Calculations on Cs2Pd(N3)4 (P21/c) with DFT-HSE06 yield a computed Eg of 3.00 eV.

Calculations on C11H8Cl2CuN2O (P-1) with r2SCAN+rVV10 shifted to the HSE06 gap yield a long-wavelength refractive index of 1.85, a high-frequency dielectric constant of 3.43, a refractive index at a wavelength of 589 nm of 1.91, a birefringence Δn at long wavelengths of 0.291, a Δn at 589 nm of 0.323 and a reciprocal dispersive power of 17.

Calculations on vanadium gallium silicide (V2GaSi) (P6_3/mmc) with MS-PBEl (remark: doubtful: it includes the strain energy of another functional's geometry) yield a formation enthalpy of 0.02 eV/atom.

With DFT-r2SCAN, we obtain for palladium platinum antimonide (PdPt6Sb2) (Immm) a small-sphere absorption in water over the 400–700 nm range of 17 μm²/μm³ and a small-sphere absorption in water over the 700–1350 nm range of 4.4 μm²/μm³.